{"compound": "trigonal ZrTiN₂", "space_group": "#164", "method": "PET-MAD-S 1.6 (machine-learned potential)", "cell volume (12 atoms) [Å³]": 130.0, "volume per atom [Å³]": 10.83}
{"compound": "tetragonal strontium titanate", "method": "PBEsol", "cell volume (20 atoms) [Å³]": 235.4}
{"compound": "cubic double perovskite Ba₂ScTaO₆", "method": "rSCAN", "cell volume (Z = 4) [Å³]": 559.2}
{"compound": "hexagonal Pd₆SiAs₂", "space_group": "#189", "method": "r2SCAN", "cell volume (9 atoms) [Å³]": 135.4, "volume per atom [Å³]": 15.04}
{"compound": "tetragonal LuLi₅F₈", "space_group": "#119", "method": "PBEsol", "cell volume [Å³]": 272.8, "number of atoms in the cell": 28}
{"compound": "tetragonal NaAlGeO₄", "space_group": "#82", "method": "r2SCAN+rVV10", "cell volume [Å³]": 192.0, "number of atoms in the cell": 14}
{"compound": "triclinic Sr₁₆Mn₇Mo₈AsO₄₈", "space_group": "#1", "method": "r2SCAN+U", "cell volume [Å³]": 2077, "number of formula units Z": 2, "volume per atom [Å³]": 12.98}
{"compound": "monoclinic Mg₃Y₂Co₂", "space_group": "#12", "method": "PBEsol", "cell volume [Å³]": 280.6, "number of formula units Z": 2}
{"compound": "cubic Cu₃RhN", "space_group": "#221", "method": "MACE-MPA-0 (machine-learned potential)", "cell volume (Z = 1) [Å³]": 57.71}
{"compound": "trigonal ScMoSnN", "space_group": "#164", "method": "HSE06", "cell volume [Å³]": 125.1, "number of formula units Z": 2, "volume per atom [Å³]": 15.64}
{"compound": "CdGe2I6", "space_group": "P-3m1", "method": "LDA", "cell volume [Å³]": 305.2, "number of atoms in the cell": 9}
{"compound": "zinc-blende GaAs", "space_group": "F-43m", "method": "LDA", "cell volume [Å³]": 178.6, "number of atoms in the cell": 8}
{"compound": "Cs2CdPbBr6", "space_group": "P4/mmm", "method": "PBEsol", "cell volume (10 atoms) [Å³]": 369.1, "volume per atom [Å³]": 36.91}
{"compound": "PdTa2S6", "space_group": "C2/m", "method": "PBEsol", "cell volume [Å³]": 324.4, "number of formula units Z": 2}
{"compound": "monoclinic Al₂InB₂As₅", "space_group": "#8", "method": "LDA", "cell volume [Å³]": 382.8, "number of atoms in the cell": 20}
{"compound": "tetragonal manganese sulfide", "space_group": "#87", "method": "HSE06", "cell volume (Z = 8) [Å³]": 416.8}
{"compound": "tetragonal NbRh₂Zn", "space_group": "#123", "method": "PBEsol", "cell volume [Å³]": 57.19, "number of formula units Z": 1}
{"compound": "trigonal TiSi₃C₄", "space_group": "#156", "method": "MACE-MPA-0 (machine-learned potential)", "cell volume [Å³]": 180.1, "number of formula units Z": 2, "volume per atom [Å³]": 11.26}
{"compound": "monoclinic Ge₃Sn₃Se₄Te₂", "space_group": "#12", "method": "r2SCAN", "cell volume [Å³]": 649.1, "number of formula units Z": 2, "volume per atom [Å³]": 27.05}
{"compound": "Ni3Ga2Al", "space_group": "P4/mmm", "method": "r2SCAN", "cell volume (6 atoms) [Å³]": 71.12}
{"compound": "hexagonal SrPtSb", "space_group": "#187", "method": "r2SCAN+rVV10", "cell volume (Z = 1) [Å³]": 79.62}
{"compound": "cubic Ni₂AuAg", "space_group": "#225", "method": "BEEF-vdW", "cell volume (16 atoms) [Å³]": 234.7}
{"compound": "V2O5", "space_group": "I213", "method": "r2SCAN+U", "cell volume [Å³]": 798.6, "number of formula units Z": 4}
{"compound": "triclinic InSe₃", "space_group": "#1", "method": "rVV10", "cell volume [Å³]": 238.7, "number of formula units Z": 2}
{"compound": "orthorhombic SrHf₄N₆", "space_group": "#63", "method": "r2SCANh", "cell volume (Z = 4) [Å³]": 573.3}
{"compound": "trigonal Ta₂WMoSe₈", "space_group": "#156", "method": "PBE+D3(BJ)", "cell volume [Å³]": 247.1, "number of formula units Z": 1}
{"compound": "AgLiCdSiSe4", "space_group": "I-4", "method": "PBE0", "cell volume [Å³]": 397.1, "number of formula units Z": 2}
{"compound": "rhombohedral CaHgO₂", "space_group": "#166", "method": "r2SCAN0", "cell volume (hexagonal axes, 12 atoms) [Å³]": 205.0}
{"compound": "rhombohedral Mn₂CoAgSb₂", "space_group": "#160", "method": "PBE", "cell volume (hexagonal axes) [Å³]": 344.6, "number of atoms in the cell": 18, "volume per atom [Å³]": 19.14}
{"compound": "trigonal FeCo₅", "space_group": "#164", "method": "PBEsol", "cell volume (6 atoms) [Å³]": 64.13}
{"compound": "berlinite (aluminum phosphate)", "space_group": "#152", "method": "LDA", "cell volume (18 atoms) [Å³]": 225.2}
{"compound": "triclinic potassium tetrachlorochromate(II)", "space_group": "#2", "method": "r2SCAN+rVV10", "cell volume (Z = 1) [Å³]": 198.0, "volume per atom [Å³]": 28.29}